Q: What does SCAN+rVV10 give for a 2D form of TlHCl2 [#11] (3-layer-thick film)?
A: The cleaving energy is 0.13 J/m^2.

Q: What does r2SCAN give for Al2SrS4 [#66]?
A: The Frohlich mass (hole) is 1.2 m_0 and the electron effective mass in the Fröhlich model is 0.89 m_0.

Task: estimate the r2SCAN+rVV10 result for trigonal SrMg2Sb2(10-11) with an α-Al(100) overlayer (remark: this method failed a lab check: work of separation).
Answer: work of interfacial separation 0.692 J/m^2

Q: What does r2SCAN give for K2Po(OH)6 [R-3]?
A: The electron density-of-states effective mass is 1.7 m_0, the conduction-band effective DOS at 300 K is 5.7e+19 cm⁻³, the splitting between the lowest and second-lowest conduction bands is 0.79 eV, the mh* is 2.0 m_0, the density-of-states mass md* for holes is 2.5 m_0 and the hole effective density of states (Nv) at 300 K is 1e+20 cm⁻³.

Q: What does r2SCAN give for the (Mo_W–Cl_S) defect complex in tungstenite (WS2) [#194]?
A: The transition level ε(+/0) measured from the VBM is 0.67 eV.

Q: What does HSE06 give for FeBaF4 [#36]?
A: The high-frequency dielectric constant is 2.36, the refraction index is 1.54, the linear birefringence is 0.036, the sub-gap reflectivity R is 0.045 and the optical polarizability is 6.80 Å³ per formula unit.

Task: estimate the r2SCAN+rVV10 result for Fm-3m HfN(100) on F-43m AlAs(110).
Answer: minimum interfacial distance 2.66 Å and interface dipole Δ -2.79 eV

Task: estimate the r2SCAN result for AlGaCu2Ni2Ti2 [#115].
Answer: shear modulus 64.2 GPa, E-modulus 171 GPa, Poisson's ratio (μ) 0.33, ρ 7.06 g/cm3, bulk modulus 167 GPa and universal anisotropy index A^U 2.4

Q: What does r2SCAN give for NbTaBaO6 [#8] (-0.75% strain applied along the [001] axis)?
A: The a-axis length is 9.927 Å, the cell length b is 3.908 Å, the lattice parameter c is 7.802 Å, the ρ is 5.999 g/cm3, the mean nearest-neighbour distance is 1.958 Å and the minimum first-shell distance around Ba is 2.622 Å.

Q: What does r2SCAN give for Al3Cu2 [#139]?
A: The lowest optical phonon frequency at Γ (imaginary shown as negative) is 81.39 cm-1.

Task: estimate the r2SCAN+rVV10 result for Eu2I3Br [P3m1].
Answer: magnetisation μ0M 0.66 T

Task: estimate the r2SCAN result for Na3NdSm2S6 [C2/m].
Answer: heat of formation -2.10 eV per atom